DFT results

Within derived from the RPA on the spins' coupling (on r²SCAN+U's orbitals), Li3VF6 (Pna21) (remark: too small to rank the orders) is found to have a ΔE_RPA = E(FM) − E(lowest antiparallel order) of 0.1 meV per magnetic atom.

Within derived from the RPA on the spins' coupling (on r²SCAN+U's orbitals), monoclinic NiCo5O12 (C2/m) is found to have a ΔE_RPA = E(FM) − E(lowest antiparallel order) of 55 meV per magnetic atom.

Within derived from the RPA on the spins' coupling (on r²SCAN+U's orbitals), rhombohedral BaNi2(AsO4)2 (R-3) (remark: too small to rank the orders) is found to have a ΔE_RPA = E(FM) − E(lowest antiparallel order) of 3.5 meV per magnetic atom.